Computed values

When tetragonal MnSn2 (I4/mcm) is calculated with r²SCAN, the mean atomic volume is 21.7 Å³ per atom.